{"compound": "Nb3TaC3", "space_group": "R3m, no. 160", "method": "DFT (PBEsol)", "cell volume (hexagonal axes, 21 atoms) [Å³]": 256.1}
{"compound": "FeGaAl", "space_group": "P42/mmc, no. 131", "method": "DFT (PBEsol)", "remark": "not the ground state", "cell volume [Å³]": 89.96, "number of formula units Z": 2}
{"compound": "Li2HfO3 (lithium hafnate)", "space_group": "C2/c, no. 15", "method": "r2SCAN meta-GGA", "cell volume [Å³]": 238.3, "number of formula units Z": 4}
{"compound": "Zr3VCo8", "space_group": "R3m, no. 160", "method": "r2SCAN meta-GGA", "cell volume (hexagonal axes) [Å³]": 484.9, "number of atoms in the cell": 36}